DFT results

r2SCAN with the coupling to phonons predicts that NiCu$_3$ in Pm$\bar{3}$m has a γ (r2SCAN, with SOC correction if any) of 4.81 mJ/(mol K²).

Eliashberg theory (on r2SCAN's linear response, with PBEsol's spin-orbit correction) predicts that Pt2Si in I4/mmm has a γ (r2SCAN, with SOC correction if any) of 2.25 mJ/(mol K²), a r2SCAN superconducting critical temperature from the anisotropic Eliashberg equations with any spin–orbit coupling (SOC) correction applied of 0.3 K, an electron-phonon mass enhancement parameter λ at the r2SCAN level, after any spin-orbit coupling correction of 0.27, an isotropic Eliashberg T$_c$ (r2SCAN, SOC-corrected where applicable) of 0.0 K, a product λ⟨ω²⟩ of EPC constant and mean square phonon frequency of 117 meV² and a logarithmic average phonon frequency ω$_{log}$ in r2SCAN, including any spin-orbit correction of 11.9 meV.

r2SCAN with the coupling to phonons predicts that ScZr$_2$ in R$\bar{3}$m (spin-orbit: if heavy) has a γ (r2SCAN, with SOC correction if any) of 17.84 mJ/(mol K²).

Eliashberg theory (on r2SCAN's linear response, with PBEsol's spin-orbit correction) predicts that Na$_2$Sr$_3$Pt in Cmmm has a γ (r2SCAN, with SOC correction if any) of 8.56 mJ/(mol K²), a r2SCAN superconducting critical temperature from the anisotropic Eliashberg equations with any spin–orbit coupling (SOC) correction applied of 0.0 K, a λ of 0.18, a superconducting critical temperature T$_c$ from the isotropic Eliashberg equations of 0.0 K, a λ⟨ω²⟩ (r2SCAN, with any SOC correction) of 14 meV² and a logarithmic average phonon frequency ω$_{log}$ in r2SCAN, including any spin-orbit correction of 6.5 meV.

r2SCAN with the coupling to phonons gives Ba$_5$O$_4$ in Immm (spin-orbit: if heavy) a γ (r2SCAN, with SOC correction if any) of 9.95 mJ/(mol K²).

r2SCAN with the coupling to phonons predicts that Sc$_5$SiS$_4$ in I4/m has a γ (r2SCAN, with SOC correction if any) of 13.22 mJ/(mol K²).

r2SCAN with the coupling to phonons predicts that ScNb$_4$MoB$_{12}$ in P6/mmm (spin-orbit: if heavy) has a γ (r2SCAN, with SOC correction if any) of 34.85 mJ/(mol K²).

r2SCAN with the coupling to phonons gives ZrTi$_3$N$_3$ in R3m a γ (r2SCAN, with SOC correction if any) of 11.39 mJ/(mol K²).